| Formula | Symmetry | Method | Result |
|---|---|---|---|
| Sc6AuP2Se3 | C2/m | DFT-r2SCAN | unit-cell volume 482.6 Å³; number of formula units Z 2; volume per atom 20.11 Å³ |
| Ag1 Pb2 Sb1 Te4 | Cmmm | r2SCAN+rVV10 | unit-cell volume (Z = 2) 497.9 Å³; volume per atom 31.12 Å³ |
| KMo3Te3 | P63/m | DFT-r2SCAN | unit-cell volume 383.3 Å³; number of formula units Z 2 |
| CaMgSe2 | R3m | DFT-PBEsol | unit-cell volume (hexagonal axes, 12 atoms) 274.1 Å³ |
| Y3NiGe2 (yttrium nickel germanide) | Pnma | DFT-PBE | unit-cell volume (Z = 4) 538.6 Å³ |
| La6Ag5Al | Cmmm | DFT-PBEsol | unit-cell volume (24 atoms) 635.1 Å³ |
| intermetallic YbPtInGa | Cmc21 | DFT-r2SCAN | unit-cell volume (Z = 4) 325.1 Å³; volume per atom 20.32 Å³ |
| intermetallic Ti2CoNi | P4/mmm | DFT-r2SCAN | unit-cell volume 53.40 Å³; number of atoms in the cell 4; volume per atom 13.35 Å³ |
| Ga3AlAs4 (gallium aluminum arsenide) | P3m1 | DFT-r2SCAN | unit-cell volume 183.3 Å³; number of formula units Z 1 |
| intermetallic Ru3Mo3Ni2 | P4mm | DFT-PBEsol | unit-cell volume 106.9 Å³; number of atoms in the cell 8 |
| NaLi11P4 (sodium lithium phosphide) | Pm-3m | r2SCAN+rVV10 | unit-cell volume 215.7 Å³; number of atoms in the cell 16; volume per atom 13.48 Å³ |
| F2 Hf1 N2 V1 | Pm | DFT-PBEsol | unit-cell volume (6 atoms) 73.01 Å³; volume per atom 12.17 Å³ |
| Sr2TiHfO6 (strontium titanium hafnium oxide) | P4/mmm | DFT-PBEsol | unit-cell volume 128.4 Å³; number of formula units Z 1 |
| γ-cesium tin tribromide | - | DFT-HSE06 | unit-cell volume (20 atoms) 770.2 Å³ |
| In4P3As | R-3m | GFN1-xTB (tight binding) | unit-cell volume (hexagonal axes) 476.2 Å³; number of formula units Z 3 |
| C5 Hf1 Si4 | Cm | PET-MAD-S 1.6 (machine-learned potential) | unit-cell volume 226.3 Å³; number of formula units Z 2 |
| CsGaS2 | C2 | DFT-r2SCAN | unit-cell volume (32 atoms) 891.2 Å³ |
| AlInN2 (aluminum indium nitride) | P-4m2 | optB88-vdW | unit-cell volume 53.05 Å³; number of formula units Z 1 |
| intermetallic V4MnRu4Sn | R-3m | DFT-r2SCAN | unit-cell volume (hexagonal axes) 419.1 Å³; number of formula units Z 3 |
| YPd2CuGa2 | P-3m1 | PET-OMat-S (machine-learned potential) | unit-cell volume 104.6 Å³; number of formula units Z 1; volume per atom 17.44 Å³ |
| Pd2Se3 (palladium selenide) | R-3 | DFT-r2SCAN | unit-cell volume (hexagonal axes, Z = 6) 627.3 Å³ |
| C1 Mo2 N3 Nb2 | P3m1 | DFT-PBEsol | unit-cell volume 83.22 Å³; number of atoms in the cell 8 |
| NaSnH (sodium tin hydride) | Ama2 | PET-OMAD-S (machine-learned potential) | unit-cell volume 252.1 Å³; number of formula units Z 4 |
| CsNa2P (cesium sodium phosphide) | Fm-3m | DFT-PBEsol | unit-cell volume 424.7 Å³; number of formula units Z 4 |
| MgPd5As2 | C2/m | DFT-r2SCAN | unit-cell volume (16 atoms) 251.8 Å³; volume per atom 15.74 Å³ |
| fluorite-type silicon dioxide | - | DFT-PBEsol | unit-cell volume 94.02 Å³; number of atoms in the cell 12 |
| intermetallic PdCu2 | I4/mmm | optPBE-vdW | unit-cell volume 79.86 Å³; number of atoms in the cell 6 |
| Ni1 S6 Sb2 Sn1 | P21/c | r2SCAN+rVV10 | unit-cell volume 856.8 Å³; number of formula units Z 4 |
| AgCu3Se3 (silver copper selenide) | R-3 | DFT-r2SCAN | unit-cell volume (hexagonal axes) 800.9 Å³; number of atoms in the cell 42 |
| Pt3PdCoNiGe6 | Pm | MACE-MPA-0 (machine-learned potential) | unit-cell volume 183.0 Å³; number of atoms in the cell 12 |
| Hf4NbN5 (hafnium niobium nitride) | P-6m2 | DFT-r2SCAN | unit-cell volume 114.8 Å³; number of formula units Z 1 |
| Os3Ga2As5 (osmium gallium arsenide) | I4/mmm | DFT-r2SCAN | unit-cell volume 661.6 Å³; number of atoms in the cell 40 |